According to PET-OMat-S (machine-learned potential), Cu substituting for Zn in ZnIn2S2Se2 (P1) (1 in 5) has a substitution energy of 1.54 eV.
According to HSE, Lu_Y in monoclinic LaY2Ir7Cu2 (C2/m) (on 1 of 6 sublattice sites) has a substitution energy of 0.02 eV.
According to r²SCAN, W substituting for Au in β-Ti3Au (Pm-3n) (1 in 8) has a substitution energy of 1.93 eV.
At the HSE level, Al_In in cubic Ag4InBi (F-43m) (on 1 of 4 sublattice sites) (remark: doubtful: it includes the strain energy of another functional's geometry) shows a substitution energy of 0.72 eV.
At the HSE level, Ga substituting for Cu (site 2 of 2) in famatinite Cu3SbS4 (I-42m) (1 in 12) (remark: doubtful: it includes the strain energy of another functional's geometry) shows a substitution energy of 0.54 eV.
According to PBEsol+D3(BJ), Rb substituting for Na in NaSeAsS (Cc) (1 in 8) (remark: doubtful: it includes the strain energy of another functional's geometry) has a substitution energy of 0.39 eV.
At the r²SCAN+D3(BJ)-ATM level, Sb substituting for Ge (8-fold site) in HfGe2 (C2/c) (1 in 20) (remark: doubtful: it includes the strain energy of another functional's geometry) shows a substitution energy of 0.76 eV.
According to HSE, Co_Ru in tetragonal Ru2NiB2 (P4/mbm) (on 1 of 16 sublattice sites) (remark: doubtful: it includes the strain energy of another functional's geometry) has a substitution energy of 1.01 eV.
At the PET-OMat-S (machine-learned potential) level, Sc substituting for Ca in CaF2 (Pnma) (1 in 8) shows a substitution energy of 2.42 eV.
At the SevenNet-l3i5 (machine-learned potential) level, Se_O (next to 2 Al and 1 Ti) in β-dialuminium titanium pentaoxide (on 1 of 30 sublattice sites) shows a substitution energy of 5.45 eV.
At the BEEF-vdW level, Cl_Te (site 1 of 6) in trigonal TiMo3Se2Te6 (P3m1) (on 1 of 18 sublattice sites) (remark: doubtful: it includes the strain energy of another functional's geometry) shows a substitution energy of 0.14 eV.
According to GGA-PBEsol, In_Si (site 2 of 7) in triclinic ordered Ge3.5Si3.5C (P1) (on 1 of 14 sublattice sites) (remark: doubtful) has a substitution energy of 1.11 eV.
According to PET-MAD-S 1.6 (machine-learned potential), Ge_Pd in orthorhombic Pd2B (Pnnm) (on 1 of 16 sublattice sites) has a substitution energy of 2.38 eV.
According to PET-OMAD-S (machine-learned potential), Sn_Mg in trigonal SrMgCu2Si2 (P-3m1) (on 1 of 4 sublattice sites) has a substitution energy of 1.37 eV.
At the rev-vdW-DF2 level, Ag substituting for Pd in Mg5PdZn2 (Fmmm) (1 in 4) (remark: doubtful: it includes the strain energy of another functional's geometry) shows a substitution energy of 0.92 eV.
According to r²SCAN, Cd_Al in 211 MAX phase Ta2AlC (on 1 of 8 sublattice sites) (remark: doubtful: it includes the strain energy of another functional's geometry) has a substitution energy of 1.11 eV.
At the AM05 level, Re_Nb in cubic Nb3Al2C (P4_132) (on 1 of 12 sublattice sites) (remark: doubtful: it includes the strain energy of another functional's geometry) shows a substitution energy of 0.98 eV.
According to r²SCAN, Co_Ni in cubic Ni4AgIn (F-43m) (on 1 of 16 sublattice sites) (remark: doubtful) has a substitution energy of 0.24 eV.
At the rVV10 level, Pb substituting for Bi (5-fold site) in BiAt (C2/m) (1 in 12) shows a substitution energy of -0.10 eV.
At the r²SCAN level, Mn_Ru in cubic Ta3Ru (Pm-3n) (on 1 of 8 sublattice sites) shows a substitution energy of 1.50 eV.
According to PET-MAD-S 1.6 (machine-learned potential), In_Sn in trigonal Ca3PtGa3Sn2 (P31m) (on 1 of 6 sublattice sites) has a substitution energy of 0.31 eV.
At the MACE-MPA-0+D3(BJ) (machine-learned potential) level, Se substituting for P in In3NP2 (Imm2) (1 in 10) shows a substitution energy of -0.58 eV.
According to r²SCAN+D3(BJ)-ATM, Bi substituting for Sb (site 3 of 3) in In2Al4As3Sb3 (P3m1) (1 in 12) has a substitution energy of 0.60 eV.
At the GGA-PBEsol level, Hf_Ti (site 1 of 2) in orthorhombic Ti2MoC3 (Pnma) (on 1 of 16 sublattice sites) shows a substitution energy of 0.32 eV.
According to PET-OMAD-S (machine-learned potential), Hf substituting for Nb in D022 NbPd3 (I4/mmm) (1 in 9) has a substitution energy of -1.53 eV.
At the SevenNet-l3i5 (machine-learned potential) level, Si_Ge in full-Heusler FeCo2Ge (on 1 of 8 sublattice sites) shows a substitution energy of -0.72 eV.
According to HSE, In substituting for Zn (site 1 of 2) in Au8AgZn5 (I-4) (1 in 10) (remark: doubtful) has a substitution energy of 0.30 eV.
At the PET-OMat-S+D3(BJ) (machine-learned potential) level, Al substituting for Cd (site 2 of 2) in Cd3HgTe4 (I-42m) (1 in 15) shows a substitution energy of 0.05 eV.
At the DFT-LDA level, Pb substituting for Sn in Sc3BSn (R-3m) (1 in 7) (remark: doubtful: it includes the strain energy of another functional's geometry) shows a substitution energy of 0.42 eV.
According to GGA-PBEsol, Br_Se in monoclinic Cu2HgSnSe2Te2 (C2) (on 1 of 8 sublattice sites) has a substitution energy of 0.15 eV.
According to HSE, Ga_Mo in scheelite-type calcium molybdenum oxide (on 1 of 4 sublattice sites) (remark: doubtful: it includes the strain energy of another functional's geometry) has a substitution energy of 8.31 eV.
According to GGA-PBEsol, Hf substituting for La in LaTaO4 (Cmc21) (1 in 4) has a substitution energy of 1.60 eV.